First-principles data

bcc Ta | EAM (force field) | unit cell volume 36.02 Å³ | number of atoms in the cell 2
ZrCu<sub>6</sub>Ga<sub>6</sub> (Immm, orthorhombic) | r²SCAN | volume of the conventional unit cell (26 atoms) 361.4 Å³
Cu<sub>3</sub>Sn (P6<sub>3</sub>/mmc, hexagonal) | r²SCAN | unit cell volume (Z = 2) 112.5 Å³
SrTe (R3m, rhombohedral) | r²SCAN | unit-cell volume (hexagonal axes) 457.9 Å³ | number of formula units Z 6
RbNa<sub>2</sub>Au<sub>3</sub>Bi<sub>2</sub> (R-3m, rhombohedral) | r²SCAN | unit cell volume (hexagonal axes, Z = 3) 678.6 Å³ | volume per atom 28.27 Å³
LuGeBi (Cmcm, orthorhombic) | PBEsol+U+D3(BJ) | cell volume V (12 atoms) 271.7 Å³
CsRbCaI4 (I4mm) | PET-MAD-S 1.6 (machine-learned potential) | conventional cell volume (14 atoms) 707.7 Å³ | volume per atom 50.55 Å³
AsInS2 (R3m) | PBEsol | volume of the unit cell (hexagonal axes, Z = 3) 260.7 Å³
YSnAs2 (R-3m) | r2SCAN+rVV10 | volume of the unit cell (hexagonal axes, Z = 3) 292.3 Å³
KOH·2H<sub>2</sub>O (P4mm, tetragonal) | r²SCAN | volume of the unit cell (Z = 1) 81.09 Å³ | volume per atom 9.010 Å³
SrSc2FeO6 (R-3) | r²SCAN | unit cell volume (hexagonal axes) 375.8 Å³ | number of atoms in the cell 30
Mo<sub>2</sub>Co<sub>2</sub>Al (Immm, orthorhombic) | SevenNet-0 (machine-learned potential) | volume of the conventional unit cell (Z = 2) 136.8 Å³